Simulation summary

Compound	Space group	Method	Result
tetragonal Mg$_{30}$NiAlO$_{32}$	P4/mmm, #123	r²SCAN+U	μ_0M_s 0.020 T
WMo2Cr	F-43m	r²SCAN	μ_0M_s 0.054 T; spin polarisation at the Fermi level -15 %
trigonal Sr$_3$Fe$_2$GaO$_9$	P-3m1, #164	r²SCAN+U	μ_0M_s 0.49 T; spin polarisation at the Fermi level 18 %
triclinic Cu$_2$NiSe$_4$	P-1, #2	r²SCAN	μ_0M_s 0.055 T; spin polarisation at the Fermi level 16 %
hexagonal Zr$_5$MnAs$_3$	P6$_3$/mcm, #193	r²SCAN	μ_0M_s 0.13 T; spin polarisation at the Fermi level -12 %
orthorhombic ScMn$_3$C$_2$	Amm2, #38	r²SCAN	μ_0M_s 1.13 T; spin polarisation at the Fermi level -10 %
C8H11ClCuN2O3S	P-1	r²SCAN+rVV10	μ_0M_s 0.045 T
trigonal RbNp(PO$_4$)$_2$	P-3, #147	r²SCAN	μ_0M_s 0.12 T
tetragonal NaEuCr$_2$O$_8$	I-4, #82	r²SCAN	μ_0M_s 0.47 T
hexagonal La$_6$MnSb$_2$	P-62m, #189	r²SCAN+rVV10	μ_0M_s 0.049 T; spin polarisation at the Fermi level 17 %
tetragonal TaVCo$_2$	P4/mmm, #123	r²SCAN	μ_0M_s 0.84 T; spin polarisation at the Fermi level 61 %
orthorhombic PtCr$_2$O$_6$	Pnnm, #58	r²SCAN+U	μ_0M_s 0.50 T; spin polarisation at the Fermi level 100 %
Ni2PuO6	Pnnm	r²SCAN+U	μ_0M_s 0.46 T; spin polarisation at the Fermi level 100 %
NaSrFe2Cl8	C2/m	r²SCAN+U+rVV10	μ_0M_s 0.32 T; spin polarisation at the Fermi level -100 %
orthorhombic Co$_5$In	Cmmm, #65	r²SCAN	μ_0M_s 1.45 T; spin polarisation at the Fermi level -68 %
FePd3Au	C2/c	r²SCAN	μ_0M_s 0.63 T; spin polarisation at the Fermi level -52 %
orthorhombic FrAg$_4$Cl$_7$	Immm, #71	r²SCAN+rVV10	μ_0M_s 0.032 T; spin polarisation at the Fermi level -8 %
cubic MnFe$_3$	Fm-3m, #225	r²SCAN	μ_0M_s 2.72 T; spin polarisation at the Fermi level -69 %
tetragonal NiPdPt$_2$	P4/mmm, #123	r²SCAN	μ_0M_s 0.35 T; spin polarisation at the Fermi level -39 %
tetragonal Ti$_2$VZn	P4/mmm, #123	r²SCAN	μ_0M_s 0.45 T; spin polarisation at the Fermi level -27 %
Cs2NpO2Cl4	C2/m	r²SCAN+rVV10	μ_0M_s 0.046 T
monoclinic FeV$_3$O$_8$	C2, #5	r²SCAN+U	μ_0M_s 0.13 T
tetragonal Cu$_3$CoS$_4$	I-42m, #121	r²SCAN	μ_0M_s 0.13 T; spin polarisation at the Fermi level 11 %
trigonal RbNpAu$_2$Sb$_2$	P-3m1, #164	r²SCAN+rVV10	μ_0M_s 0.27 T; spin polarisation at the Fermi level 63 %